Calculated properties

CuAg3Mo2Te8 [F222], +1% biaxial strain in the (010) plane by GW (G₀W₀@r²SCAN) => calculated electronic band gap 0.8 eV
Cd5Te4Se [P3m1] by r²SCAN + SOC (remark: The undoped crystal's own electrons and holes change the coefficient by 10 μV/K or more up to 10¹⁹ per cm³ at 900 K, and the second set's often at heavier doping and lower temperature too. Those values hang on the gap, and on giving electrons and holes the same relaxation time. r2SCAN usually makes a gap too narrow. HSE06 gives these bands a gap of 0.89 eV) => electrical conductivity per relaxation time σ/τ of the undoped material at room temperature 1.4e-05 ×10¹⁸ per Ω m s, electrical conductivity per relaxation time σ/τ of the undoped material at 600 K 0.0079 ×10¹⁸ per Ω m s, electrical conductivity per relaxation time σ/τ of the undoped material at 900 K 0.083 ×10¹⁸ per Ω m s
BaAlGe [P-6m2] by r2SCAN => density of states at the Fermi energy 0.46 per eV per atom
NaSbTeO6 [P-31c] by HSE06 => calculated min. direct gap 4.64 eV, calculated electronic band gap Eg with SOC included 4.42 eV, calculated minimum vertical band gap in the presence of SOC 4.64 eV
2H-SiC, +2.4% uniaxial strain along [1-100] by evGW0@r²SCAN => calculated direct gap Eg,dir 5.045 eV; vs lab value: unstrained SiC (cubic, F-43m): smallest direct gap 6.0 eV (300 K)
Na2ZrI6 [R-3] by HSE06 => calculated bandgap in the monolayer limit 2.94 eV
shandite-type Rh3Pb2Se2 by r2SCAN => intensity reflection coefficient at 450 nm 47 %, intensity reflection coefficient at 550 nm 44 %, intensity reflection coefficient at 633 nm 46 %, intensity reflection coefficient at 650 nm 46 %
CaPdAlGe [R3m] by r2SCAN => room-temperature resistivity 38 micro-ohm cm
Rb2Al2O(AsO4)2 [P-1] by r2SCAN => DOS effective mass md* of the conduction band 0.49 mₑ, effective DOS Nc (T = 300 K) 8.7e+18 cm^-3, energy offset of the second conduction band from the first 1.88 eV, hole mass 8.3 mₑ, valence-band density-of-states effective mass 9.9 mₑ, effective density of states in the valence band at room temperature 7.9e+20 cm^-3
CaF2(111) deposited on NaTmS2(0001) by r²SCAN+rVV10 => work of interfacial separation 0.494 J m⁻², shortest nearest-neighbor distance across the interface 2.42 Å, interfacial dipole shift 1.00 eV
LiRaAs [P63/mmc] by r²SCAN+rVV10 => elastic stiffness C11 73.6 GPa, elastic stiffness C12 16.0 GPa, elastic stiffness C13 22.5 GPa, elastic stiffness C33 63.7 GPa, elastic stiffness C44 29.5 GPa
Cd2OSe [I-42d], interstitial O by r²SCAN with HSE06 band edges => E_CBM - E(2+/+) 0.76 eV, E(+/0) - E_VBM 0.30 eV, E_CBM - E(+/0) 0.54 eV
C26H24Cl6N2O2Pt [P-1] by r²SCAN+rVV10 => hull distance 146 meV atom⁻¹, E_coh 4.93 eV per atom, density 2.03 g/cc, ΔHf (incl. SOC) -0.241 eV per atom
RbIn3S5 [P2/m] by AMSET (on r²SCAN's bands) => μe in the photodiode 17.6 cm² V⁻¹ s⁻¹, hole mobility in the photodiode 1.9 cm² V⁻¹ s⁻¹
Cu2Al2Te3S [C2] by r²SCAN's bands fitted to HSE06's (with spin-orbit coupling) => band-gap energy of the bands employed, from HSE06 with spin-orbit coupling (SOC) 1.94 eV
YPd3Zn2 [P63/mmc] by r2SCAN => electric field gradient (EFG) Vzz at yttrium nuclei -3.04 ×10²¹ V/m², EFG asymmetry parameter η at the Y site 0.00, electric field gradient (EFG) Vzz at zinc nuclei 3.25 ×10²¹ V/m², EFG asymmetry parameter η at the Zn site 0.00, Zn quadrupolar coupling constant CQ (absolute value) 9.59 MHz, highest zero-field quadrupole resonance frequency of the Zn nuclei 2.88 MHz
Sc2Zr3N4 [P-3m1] by BEEF-vdW => ΔEf -1.6 eV per atom
Cd4TeSe2S [I-42m] by r²SCAN+rVV10 => DOS effective mass md* of the conduction band 0.11 mₑ, effective DOS Nc (T = 300 K) 8.6e+17 cm^-3, energy offset of the second conduction band from the first 2.09 eV, hole mass 0.74 mₑ, valence-band density-of-states effective mass 0.94 mₑ, effective density of states in the valence band at room temperature 2.3e+19 cm^-3
CeSe2Cl2 [C2/m] by r²SCAN+rVV10 => DOS effective mass md* of the conduction band 28 mₑ, effective DOS Nc (T = 300 K) 3.7e+21 cm^-3, energy offset of the second conduction band from the first 0.05 eV, hole mass 2.4 mₑ, in-plane effective mass of holes 4.6 mₑ, valence-band density-of-states effective mass 8.1 mₑ
wurtzite AlN [P63mc], C on N's site next to Zr on Al's site by r2SCAN => E_bind (C_N^{0} + Zr_Al^{+} -> (C_N–Zr_Al)^{+}, positive if bound) 0.43 eV, E_bind (C_N^{-} + Zr_Al^{+} -> (C_N–Zr_Al)^{0}, positive if bound) 0.97 eV, E_bind (C_N^{-} + Zr_Al^{0} -> (C_N–Zr_Al)^{-}, positive if bound) 0.15 eV
Na3Li4SrAg2Mg2Te8 (001) surface [C2/m] by r2SCAN => WF 4.8 eV
BeCo2Al6O12 [R-3m] by r²SCAN+U => site magnetic moment (max.) 2.48 μ_B, min(E_non-FM) − EFM -9 meV per magnetic atom
LaIrSiP [P4/nmm] by r2SCAN => bulk modulus 114 GPa
CuNb2O6 [C2/m] by r²SCAN+U => maximum spin moment within an atomic sphere 0.73 μ_B